r²SCAN+rVV10 predicts that K2 Li2 Pa1 Te4 in C2/m has a Pa-projected spin moment magnitude from a calculation with spin-orbit coupling of 0.97 μB.
r²SCAN gives FeCo4Pt in P6/mmm a Fe-projected spin moment magnitude from a calculation with spin-orbit coupling of 3.06 μB, a Co-projected spin moment magnitude from a calculation with spin-orbit coupling of 2.01 μB, a Pt-projected spin moment magnitude from a calculation with spin-orbit coupling of 0.33 μB and a total ms (with SOC) of 10.77 μB per formula unit.
r²SCAN+U+rVV10 predicts that Tl2MoI6 in R-3 has a Mo-projected spin moment magnitude from a calculation with spin-orbit coupling of 2.44 μB and a total ms (with SOC) of 2.18 μB per formula unit.
r²SCAN predicts that SrNp2N4 in I41/amd has a Np-projected spin moment magnitude from a calculation with spin-orbit coupling of 1.67 μB and a total ms (with SOC) of 3.85 μB per formula unit.
r²SCAN+U+rVV10 gives ordered NiI1.5Cl0.5 in C2/m a Ni-projected spin moment magnitude from a calculation with spin-orbit coupling of 1.55 μB and an I-projected spin moment magnitude from a calculation with spin-orbit coupling of 0.15 μB.
r²SCAN gives Ag2 Na2 Np1 S4 in C2/m a Np-projected spin moment magnitude from a calculation with spin-orbit coupling of 2.80 μB.
r²SCAN+rVV10 predicts that Cs4 P2 Pt1 in R-3m has a Pt-projected spin moment magnitude from a calculation with spin-orbit coupling of 0.45 μB and a P-projected spin moment magnitude from a calculation with spin-orbit coupling of 0.21 μB.
r²SCAN gives Fe1 Ga2 Ir3 in P4/mmm a Fe-projected spin moment magnitude from a calculation with spin-orbit coupling of 3.38 μB and a total ms (with SOC) of 4.36 μB per formula unit.
r²SCAN+rVV10 gives K2LiUTe4 in P2/m a U-projected spin moment magnitude from a calculation with spin-orbit coupling of 1.54 μB.
r²SCAN gives Cu6CmO8Cl in Fm-3m a magnitude of the Cm spin magnetic moment with spin-orbit coupling of 5.74 μB and a total ms (with SOC) of 6.82 μB per formula unit.
r²SCAN predicts that Ce1 Ge3 Os1 in I4mm has a Ce-projected spin moment magnitude from a calculation with spin-orbit coupling of 0.89 μB.
r²SCAN+rVV10 gives Cs1 Fe1 Se3 U1 in Cmcm a Fe-projected spin moment magnitude from a calculation with spin-orbit coupling of 3.03 μB, a U-projected spin moment magnitude from a calculation with spin-orbit coupling of 2.02 μB and a total ms (with SOC) of 1.10 μB per formula unit.